DFT results

Ag2CdSnSeS3 (Cm)
functional: HSE06
theoretical minimum direct energy gap: 1.13 eV
theoretical band-gap energy (incl. SOC): 1.12 eV
theoretical SOC-corrected minimum direct gap: 1.12 eV

Fr3CrF6 (Fm-3m)
functional: HSE06
theoretical minimum direct energy gap: 5.60 eV
theoretical band-gap energy (incl. SOC): 5.58 eV

Na3Ca4(PO4)3(TeO3) (P63)
functional: HSE06
theoretical minimum direct energy gap: 6.26 eV
theoretical band-gap energy (incl. SOC): 6.24 eV
theoretical SOC-corrected minimum direct gap: 6.24 eV

NaYP2O7 (P21)
functional: HSE06
theoretical minimum direct energy gap: 7.30 eV
theoretical band-gap energy (incl. SOC): 7.28 eV